DFT results

trigonal Br$_2$La$_2$Te in P-3m1 was studied in r²SCAN+rVV10, where its unit cell volume equals 170.9 Å³ and its number of formula units Z equals 1.
rhombohedral Fe$_8$GeSi$_6$Sn in R3 was studied in DFT-PBE, where its volume of the unit cell (hexagonal axes, 48 atoms) equals 581.9 Å³.